DFT results

Sc₄Zr₃O₁₂ (scandium zirconium oxide) in P1̄
functional: r2SCAN
energy above hull: 20 meV/atom
cohesive energy: 7.32 eV/atom
density: 4.81 g/cm³

skutterudite IrSb₃
functional: HSE06
lattice constant a: 9.276 Å
experiment: a = 9.253 Å (skutterudite, 298 K)

TiVGe (titanium vanadium germanide) in Pmm2
functional: SevenNet-0 (machine-learned potential)
remark: doubtful: it relaxed to a cell whose proportions differ from the given one's by over 8%
lowest optical phonon at the zone centre (negative if imaginary): 105.1 cm⁻¹

orthorhombic IrSi
functional: r2SCAN
energy of formation: -0.7 eV per atom
experiment: formation enthalpy -0.661 eV/atom (298 K)

intermetallic TmCuPb in P6₃mc
functional: HSE06
undoped Seebeck coefficient (300 K): -10 μV/K
undoped Seebeck coefficient (600 K): -19 μV/K
undoped Seebeck coefficient (900 K): -26 μV/K

Mn₄GaAlC₂ (manganese gallium aluminum carbide) in P6̄m2
functional: r²SCAN+SOC
magnetic anisotropy constant: -0.59 MJ/m³
magnetic anisotropy energy: -0.083 meV per magnetic atom

TiMo₂TaSi₄ (titanium molybdenum tantalum silicide) in Pmm2
functional: LAK
remark: doubtful: it includes the strain energy of another functional's geometry
energy of formation: -0.2 eV per atom

Ag4(SO4)Te in P213
functional: r2SCAN
nearest neighbours (S–O): 1.47 Å
nearest neighbours (Ag–O): 2.39 Å
nearest neighbours (Ag–Te): 2.78 Å